{"compound": "hexagonal SrNiO3", "space_group": "P63/mmc", "method": "r2SCAN+U with spin–orbit coupling", "thermoelectric power of the undoped crystal at 900 K with density-of-states scattering [uV/K]": 603}
{"compound": "Mg₂IrCu₃", "space_group": "No. 166", "method": "r²SCAN", "ε1 at 633 nm": -3.8, "imaginary part of the relative permittivity at 633 nm": 25}